r2SCAN+rVV10 predicts that tetragonal Rb4SiS4 (space group #137) has a unit-cell volume (Z = 2) of 557.5 Å³ and a volume per atom of 30.97 Å³.
PBEsol gives cubic GaSb (space group #221) a unit-cell volume of 44.19 Å³ and a number of formula units Z of 1.
PBEsol gives tetragonal Mg4Mo2N (space group #139) a unit-cell volume (14 atoms) of 241.4 Å³ and a volume per atom of 17.24 Å³.
r2SCAN+rVV10 predicts that monoclinic Ba2As (space group #14) has a unit-cell volume (Z = 4) of 511.3 Å³.
r2SCAN gives MgZn3S4 (space group P-43m) a unit-cell volume of 162.6 Å³ and a number of formula units Z of 1.
PBEsol gives monoclinic Pt2Co2SiGe3 (space group #6) a unit-cell volume of 112.6 Å³, a number of formula units Z of 1 and a volume per atom of 14.07 Å³.
r2SCAN+rVV10 predicts that monoclinic Cs2CrI4 (space group #14) has a unit-cell volume (Z = 2) of 641.3 Å³.
PBEsol gives beta-NiMn a unit-cell volume (Z = 1) of 23.63 Å³ and a volume per atom of 11.82 Å³.
r2SCAN predicts that BaZn2O3 (space group Immm) has a unit-cell volume of 159.4 Å³ and a number of atoms in the cell of 12.
HSE06 predicts that cubic Ti6PtPd (space group #200) has a unit-cell volume of 126.6 Å³ and a number of formula units Z of 1.
r2SCAN gives ZrTi2O (space group Cc) a unit-cell volume of 241.3 Å³ and a number of atoms in the cell of 16.
LAK gives TiNi2Al (space group Fm-3m) a unit-cell volume (Z = 4) of 207.2 Å³ and a volume per atom of 12.95 Å³.
PBEsol predicts that BaCd2S3 (space group Cmmm) has a unit-cell volume of 324.3 Å³ and a number of formula units Z of 2.
r2SCAN gives Ti4Cu3PtAl8 (space group I4/mmm) a unit-cell volume (Z = 2) of 469.0 Å³.
r2SCAN gives Bi3Co3O11 (space group Pn-3) a unit-cell volume (Z = 4) of 718.8 Å³.
r2SCAN predicts that cubic Ti3AuN (space group #221) has a unit-cell volume (5 atoms) of 69.75 Å³.
r2SCAN gives K4PbO4 (space group I-42m) a unit-cell volume of 362.2 Å³ and a number of formula units Z of 2.
Stillinger-Weber (force field) gives orthorhombic ordered Zn0.5Hg0.5S (space group #31) a unit-cell volume of 178.9 Å³, a number of atoms in the cell of 8 and a volume per atom of 22.36 Å³.
PBEsol predicts that Al2Se3 (space group Imm2) has a unit-cell volume of 245.7 Å³, a number of formula units Z of 2 and a volume per atom of 24.57 Å³.
r2SCAN predicts that tetragonal CsSiBS4 (space group #82) has a unit-cell volume (Z = 2) of 370.6 Å³.
r2SCAN predicts that orthorhombic KLi2F3 (space group #36) has a unit-cell volume (24 atoms) of 301.9 Å³.
r2SCAN gives orthorhombic AuCa (space group #63) a unit-cell volume (8 atoms) of 225.9 Å³.
PBE gives hexagonal LaAl2B (space group #180) a unit-cell volume of 225.2 Å³ and a number of formula units Z of 3.
r2SCAN gives trigonal Lu2TeO6 (space group #163) a unit-cell volume (Z = 2) of 234.5 Å³ and a volume per atom of 13.03 Å³.